- rhombohedral aluminum carbide, -0.5% (0001) biaxial strain: PBEsol elastic constant C33 373.8 GPa, elastic constant C44 105.1 GPa, energy relative to the unstrained cell 0.861 meV/atom, mean in-plane stress, positive in tension -2.221 GPa, Poisson's ratio (Hill average) 0.224, longitudinal speed of sound in a polycrystal 10.41 km/s
- ScAlN2 (P4/nmm): PBEsol elastic constant C33 433.8 GPa, elastic constant C44 200.2 GPa, Poisson's ratio (Hill average) 0.192, longitudinal speed of sound in a polycrystal 10.40 km/s, transverse speed of sound in a polycrystal 6.421 km/s, elastic Debye temperature 982.9 K
- VZrTi2N4 (P4/mmm): PBEsol elastic constant C33 582.1 GPa, elastic constant C44 139.0 GPa, Poisson's ratio (Hill average) 0.240, longitudinal speed of sound in a polycrystal 9.152 km/s, transverse speed of sound in a polycrystal 5.352 km/s, elastic Debye temperature 824.1 K
- Ga2GeMgN4 (I-4, tetragonal): PBEsol elastic constant C33 253.4 GPa, elastic constant C44 136.1 GPa, Poisson's ratio (Hill average) 0.271, longitudinal speed of sound in a polycrystal 7.552 km/s, transverse speed of sound in a polycrystal 4.234 km/s, elastic Debye temperature 621.2 K